Task: estimate the r2SCAN+D4 result for Al2PBi (space group R-3m).
Answer: unit-cell volume (hexagonal axes, 12 atoms) 246.1 Å³ and volume per atom 20.51 Å³

Q: What does PET-MAD-S 1.6+D3(BJ) (machine-learned potential) give for TiSnSSe₃ (space group Cm) (remark: doubtful)?
A: The cell volume is 279.9 Å³, the number of atoms in the cell is 12 and the volume per atom is 23.32 Å³.